First-principles data

r²SCAN predicts that Nb4Ti3BaO17 (Cmcm, #63) has a theoretical band gap of 2.71 eV. HSE06 predicts that AlNdCaO4 (I4mm, #107) has a formation energy of -3.27 eV per atom.